DFT results

## LaAgZn2 (F-43m)
HISS results
lowest zone-centre optic mode frequency (negative when imaginary): 83.17 cm⁻¹

## In2Al4N3As3 (P3m1), on the lattice of Ga2Al4N3As3
HSE results
calculated Eg: 0.00 eV

## Sr6As2PN (P2_1/c)
r²SCAN+rVV10 results
effective hole mass along a direction tilted 2° from the normal to the a–b plane: 1.4 mₑ
mh* (∥ b): 3.2 mₑ
mh at 2° to [100]: 3.4 mₑ

## scheelite-type DyVO4, temperature: 600 K
r²SCAN results
50% thermal conductivity accumulation frequency at 100 nm grain size: 80 cm⁻¹
90% thermal conductivity accumulation frequency at 100 nm grain size: 341 cm⁻¹